{"formula": "Ba2FeNbO6", "sg": "Fm-3m", "xc": "PBEsol+DMFT", "remark": "not the ground state", "long-time d-shell moment in the paramagnet (maximum over sites) [μB]": 4.702, "largest unscreened (instantaneous) d-shell local moment [μB]": 4.730}
{"formula": "Fe2PdMn6", "sg": "C2/m", "xc": "PBEsol+DMFT", "remark": "not the ground state", "long-time d-shell moment in the paramagnet (maximum over sites) [μB]": 1.753, "largest unscreened (instantaneous) d-shell local moment [μB]": 2.632, "quasi-particle mass in units of the bare band mass": 2.558}
{"formula": "Ca₃SnNb₂O₉", "sg": "No. 164", "xc": "PBEsol+DMFT", "long-time d-shell moment in the paramagnet (maximum over sites) [μB]": 0.304, "largest unscreened (instantaneous) d-shell local moment [μB]": 1.501, "quasi-particle mass in units of the bare band mass": 1.316}
{"formula": "V2WMoTe8", "sg": "P3m1", "xc": "PBEsol+DMFT", "long-time d-shell moment in the paramagnet (maximum over sites) [μB]": 0.780, "largest unscreened (instantaneous) d-shell local moment [μB]": 2.006}